Task: estimate the PBEsol+DMFT at 600 K, paramagnetic result for KNi2O4 (space group P21/m) (double counting: following, kelvin: 600).
Answer: E$_g$ (DMFT, paramagnetic) 0.0 eV, m*/m$_{band}$ (DMFT) 3.50, electronic specific heat coefficient γ per formula unit from dynamical mean-field theory 43.2 mJ/(mol K²), largest long-lived local moment along one axis in paramagnetic DMFT 1.00 Bohr magnetons and largest unscreened (instantaneous) local moment along one axis within DMFT 1.36 Bohr magnetons